r²SCAN predicts that the Cu-Au-Zn compound Cu14AuZn [Amm2] has an energy above the hull (EAH) of 20 meV/atom, an atomisation energy per atom of 3.72 eV per atom, a D(E_F) of 0.29 per eV per atom, a γ_band of 10.9 mJ/(mol K²), a ρ of 9.96 g/cm3 and a formation energy E_f calculated with spin–orbit coupling (SOC) of -0.016 eV per atom.
r²SCAN gives the Ho-Co-In compound HoCoIn5 [P4/mmm] an energy above the hull (EAH) of 0.0 meV/atom, a D(E_F) of 0.31 per eV per atom, a γ_band of 5.11 mJ/(mol K²) and a ρ of 8.69 g/cm3.
r²SCAN gives CaIr2In5 [Immm] an energy above the hull (EAH) of 75 meV/atom, an atomisation energy per atom of 3.89 eV per atom, a D(E_F) of 0.41 per eV per atom, a γ_band of 7.76 mJ/(mol K²), a ρ of 9.16 g/cm3 and a formation energy E_f calculated with spin–orbit coupling (SOC) of -0.337 eV per atom.
r²SCAN predicts that the Ni-Pd-Cu compound NiPd12Cu3 [P4/mmm] has an energy above the hull (EAH) of 15 meV/atom, an atomisation energy per atom of 4.13 eV per atom, a D(E_F) of 1.03 per eV per atom, a γ_band of 38.9 mJ/(mol K²) and a ρ of 11.23 g/cm3.